DFT results

crystal, symmetry, functional, formation energy from the elements [eV atom⁻¹]
AgCrO4V, #2, r2SCAN+U, -1.91